compound & symmetry & theory & constant-volume heat capacity at 50 K [J/(mol K)] & constant-volume heat capacity at 100 K [J/(mol K)] & constant-volume heat capacity at 200 K [J/(mol K)] & constant-volume heat capacity at 298 K [J/(mol K)] & constant-volume heat capacity at 600 K [J/(mol K)] & constant-volume heat capacity at 1000 K [J/(mol K)] \\
\hline
monoclinic AlTeS$_3$ & No. 14 & r²SCAN+rVV10 & 36.0 & 65.5 & 97.0 & 110.0 & 120.5 & 123.0 \\